We ran r²SCAN+rVV10 on Y₀.₃₅Si₀.₃B₀.₂Al₀.₁₅O₁.₆₅ glass (remark: a learned potential made the glass) and found that its vibrational entropy at 300 K is 1.95 k_B per atom and its zero-point energy is 92.5 meV/atom.
We ran r²SCAN+rVV10 on HfLaOxNy glass (Hf:La = 93:7, O:N = 65:35) (remark: a learned potential made the glass) and found that its vibrational entropy at 300 K is 2.55 k_B per atom and its zero-point energy is 66.2 meV/atom.
We ran r²SCAN+rVV10 on Ti₀.₆₁Nb₀.₃₉O₂.₁₉₅ glass (remark: a learned potential made the glass) and found that its vibrational entropy at 300 K is 2.15 k_B per atom and its zero-point energy is 73.7 meV/atom.
We ran DFT (r2SCAN) on non-crystalline Mo₀.₆₁Cu₀.₂₃Al₀.₁₆ (remark: a learned potential made the glass; some cells are partly ordered) and found that its vibrational entropy at 300 K is 3.80 k_B per atom and its zero-point energy is 34.5 meV/atom.
When amorphous Si64B36 at 2.424 g/cm³ is calculated with r²SCAN+rVV10 (remark: a learned potential made the glass), the vibrational entropy at 300 K is 1.97 k_B per atom and the zero-point energy is 77.1 meV/atom.
We ran DFT (r2SCAN) on non-crystalline Zr₀.₅₄Ti₀.₂₁Fe₀.₁₈Ni₀.₀₇ (remark: a learned potential made the glass) and found that its vibrational entropy at 300 K is 4.43 k_B per atom and its zero-point energy is 27.4 meV/atom.
We ran r²SCAN+rVV10 on Si₀.₉₅P₀.₀₅O₂.₀₂₅ glass (remark: a learned potential made the glass) and found that its vibrational entropy at 300 K is 1.68 k_B per atom and its zero-point energy is 105 meV/atom.
When Ag₀.₂₁As₀.₃₄Se₀.₂₃S₀.₂₂ glass is calculated with r²SCAN+rVV10 (remark: a learned potential made the glass), the vibrational entropy at 300 K is 4.88 k_B per atom and the zero-point energy is 27.6 meV/atom.
We ran r²SCAN+rVV10 on amorphous B55Si24Y21 oxide (remark: a learned potential made the glass) and found that its vibrational entropy at 300 K is 1.77 k_B per atom and its zero-point energy is 109 meV/atom.
When Al₀.₆La₀.₃₄Ta₀.₀₆O₁.₅₆ glass is calculated with r²SCAN+rVV10 (remark: a learned potential made the glass), the vibrational entropy at 300 K is 2.21 k_B per atom and the zero-point energy is 76.2 meV/atom.
When AlSiOxNy glass (Al:Si = 85:15, O:N = 50:50) is calculated with r²SCAN+rVV10 (remark: a learned potential made the glass), the vibrational entropy at 300 K is 1.47 k_B per atom and the zero-point energy is 95.6 meV/atom.
We ran r²SCAN+rVV10 on Ga₀.₄₂Si₀.₃W₀.₂In₀.₀₈O₁.₉₅ glass (remark: a learned potential made the glass; the cells have voids) and found that its vibrational entropy at 300 K is 2.27 k_B per atom and its zero-point energy is 81.9 meV/atom.
We ran DFT (r2SCAN) on non-crystalline Co₀.₇₅Mo₀.₀₈Ga₀.₀₅B₀.₁₂ (remark: a learned potential made the glass; some cells are partly ordered) and found that its vibrational entropy at 300 K is 3.34 k_B per atom and its zero-point energy is 42.4 meV/atom.
We ran r²SCAN+rVV10 on Sn₀.₁₅Ge₀.₃₅Te₀.₃₅Se₀.₁₅ glass (remark: a learned potential made the glass) and found that its vibrational entropy at 300 K is 5.48 k_B per atom and its zero-point energy is 20.9 meV/atom.
When amorphous Ti56Ni32Fe12 is calculated with DFT (r2SCAN) (remark: a learned potential made the glass), the vibrational entropy at 300 K is 3.75 k_B per atom and the zero-point energy is 34.3 meV/atom.
When C-H glass (5 at.% H, balance C, 3.457 g/cm3) is calculated with r²SCAN+rVV10 (remark: a learned potential made the glass; the glass is under strong stress), the vibrational entropy at 300 K is 0.326 k_B per atom and the zero-point energy is 191 meV/atom.